Computed values

[r²SCAN+rVV10] C12H12AgK5N2O22S4 [P-1]: mean Bader basin volume (K) = 18.6 Å³, mean Bader basin volume (Ag) = 19.8 Å³, mean Bader basin volume (C) = 9.6 Å³, mean Bader basin volume (O) = 16.5 Å³, mean Bader basin volume (N) = 7.4 Å³, mean Bader basin volume (H) = 3.1 Å³
[PBEsol] AlCo2Si, (110)-oriented slab, about 8 Å thick (on the ordered crystal's own axes), with Zn for the outermost Al: work function = 4.9 eV